monoclinic silicon pyrophosphate [P2_1/c], holes / HSE06+SOC / thermopower at room temperature for a doping level of 1e+18 cm⁻³: 646 μV/K / thermopower at room temperature for a doping level of 1e+19 cm⁻³: 448 μV/K / thermopower at room temperature for a doping level of 1e+20 cm⁻³: 253 μV/K / thermopower at room temperature for a doping level of 1e+21 cm⁻³: 86 μV/K
LiP5 [Pna21], electrons / r²SCAN+SOC / thermopower at room temperature for a doping level of 1e+18 cm⁻³: -509 μV/K / thermopower at room temperature for a doping level of 1e+19 cm⁻³: -312 μV/K / thermopower at room temperature for a doping level of 1e+20 cm⁻³: -131 μV/K / thermopower at room temperature for a doping level of 1e+21 cm⁻³: -58 μV/K